DFT results

ZrZnInGa in Pmmm
functional: r2SCAN
magnitude of the Zn quadrupole coupling constant: 14.3 MHz
highest pure quadrupole resonance frequency of zinc: 4.23 MHz
electric field gradient (EFG) V_zz at indium nuclei: 13.6 ×10²¹ V/m²
η of the EFG at In: 0.39
magnitude of the In quadrupole coupling constant: 254 MHz
highest pure quadrupole resonance frequency of indium: 41.9 MHz

Ag3Cu2Pd2 in Cmmm, orthorhombic
functional: r2SCAN
magnitude of the Cu quadrupole coupling constant: 7.53 MHz
highest pure quadrupole resonance frequency of copper: 3.77 MHz

La2NiHfS5 in Cmc21
functional: r2SCAN
magnitude of the Hf quadrupole coupling constant: 1301 MHz
highest pure quadrupole resonance frequency of hafnium: 262 MHz

InV6Ge in Pm-3, cubic
functional: r2SCAN
magnitude of the In quadrupole coupling constant: 22.6 MHz
highest pure quadrupole resonance frequency of indium: 3.77 MHz
electric field gradient (EFG) V_zz at germanium nuclei: 1.55 ×10²¹ V/m²
η of the EFG at Ge: 0.00
magnitude of the Ge quadrupole coupling constant: 7.33 MHz
highest pure quadrupole resonance frequency of germanium: 1.22 MHz

CoSbSe3 in Pnma
functional: r2SCAN+rVV10
magnitude of the Sb quadrupole coupling constant: 251 MHz
highest pure quadrupole resonance frequency of antimony: 74.6 MHz

CoLaCaO4 in I4mm, tetragonal
functional: r2SCAN+U
magnitude of the La quadrupole coupling constant: 54.4 MHz
highest pure quadrupole resonance frequency of lanthanum: 11.6 MHz
electric field gradient (EFG) V_zz at cobalt nuclei: 0.27 ×10²¹ V/m²
η of the EFG at Co: 0.00
magnitude of the Co quadrupole coupling constant: 2.76 MHz
highest pure quadrupole resonance frequency of cobalt: 0.592 MHz

BiNi2Sc5 in I4/mcm, tetragonal
functional: r2SCAN
magnitude of the Bi quadrupole coupling constant: 5.21 MHz
highest pure quadrupole resonance frequency of bismuth: 0.868 MHz

Cu6GeTaS8 in P6_3mc, hexagonal
functional: r2SCAN
magnitude of the Ta quadrupole coupling constant: 89.2 MHz
highest pure quadrupole resonance frequency of tantalum: 19.1 MHz

NbCuBi2O6 in P2_1/c, monoclinic
functional: r2SCAN
magnitude of the Cu quadrupole coupling constant: 62.1 MHz
highest pure quadrupole resonance frequency of copper: 31.8 MHz
electric field gradient (EFG) V_zz at niobium nuclei: 4.82 ×10²¹ V/m²
η of the EFG at Nb: 1
magnitude of the Nb quadrupole coupling constant: 37.3 MHz
highest pure quadrupole resonance frequency of niobium: 5.68 MHz

LiCl2F8 in C2/c, monoclinic
functional: r2SCAN+rVV10
magnitude of the Cl quadrupole coupling constant: 120 MHz
highest pure quadrupole resonance frequency of chlorine: 60.1 MHz

CuBa8N2 in C2/m, monoclinic
functional: r2SCAN+rVV10
magnitude of the N quadrupole coupling constant: 0.249 MHz
highest pure quadrupole resonance frequency of nitrogen: 0.247 MHz

Mg2Ag8Al in Immm
functional: r2SCAN
magnitude of the Al quadrupole coupling constant: 8.21 MHz
highest pure quadrupole resonance frequency of aluminum: 2.40 MHz

C6H5Ag2ClO5S in P21/c
functional: r2SCAN+rVV10
magnitude of the Cl quadrupole coupling constant: 66.8 MHz
highest pure quadrupole resonance frequency of chlorine: 33.5 MHz

CaO2 in C2/c
functional: r2SCAN
magnitude of the O quadrupole coupling constant: 18.3 MHz
highest pure quadrupole resonance frequency of oxygen: 5.47 MHz

InCoSc2 in P4/mmm, tetragonal
functional: r2SCAN
magnitude of the Co quadrupole coupling constant: 31.7 MHz
highest pure quadrupole resonance frequency of cobalt: 6.78 MHz
electric field gradient (EFG) V_zz at indium nuclei: -7.08 ×10²¹ V/m²
η of the EFG at In: 0.00
magnitude of the In quadrupole coupling constant: 132 MHz
highest pure quadrupole resonance frequency of indium: 22.0 MHz

TaPtGa in P63/mmc
functional: r2SCAN
magnitude of the Ga quadrupole coupling constant: 34.4 MHz
highest pure quadrupole resonance frequency of gallium: 17.2 MHz